DFT results

Sr2ZnAl in Amm2, spin-orbit: if heavy by r²SCAN with the coupling to phonons → Sommerfeld coefficient γ in r2SCAN, with any correction for spin-orbit coupling 9.06 mJ/(mol K²)
Cu4PdSc in F-43m, #216 by r²SCAN with the coupling to phonons → Sommerfeld coefficient γ in r2SCAN, with any correction for spin-orbit coupling 15.74 mJ/(mol K²)
NiSn2 in Fm-3m, #225 by Eliashberg theory (on r²SCAN's linear response, with PBEsol's spin-orbit correction) → Sommerfeld coefficient γ in r2SCAN, with any correction for spin-orbit coupling 3.29 mJ/(mol K²), superconducting temperature by anisotropic Eliashberg theory in r2SCAN, with any correction for spin-orbit coupling 0.0 K, electron-phonon coupling λ 0.26, superconducting temperature by isotropic Eliashberg theory 0.0 K, product of λ and the phonons' mean square energy in r2SCAN, with any correction for spin-orbit coupling 63 meV², logarithmic mean energy of the phonons that couple in r2SCAN, with any correction for spin-orbit coupling 13.3 meV